First-principles data

PbTiB2O6 (R-3, #148) by HSE → calculated VBM–CBM gap 4.0 eV